Simulation summary

## Sr6CaSn(BO3)6 [R-3]
HSE06, on the structure from r2SCANh results
HSE06 electronic dielectric constant: 2.91